crystal & symmetry & system & functional & result \\
\hline
GaNbO4 & I-4 & electron transport & r2SCAN+SOC & max. power factor/τ (T = 300 K) 7.1 ×10¹⁰ W/(m K² s); max. power factor/τ (T = 600 K) 15 ×10¹⁰ W/(m K² s); max. power factor/τ (T = 900 K) 18 ×10¹⁰ W/(m K² s) \\
RbKSe3 & Cmc2_1 & - & DFT-HSE06 & calculated bandgap 1.61 eV \\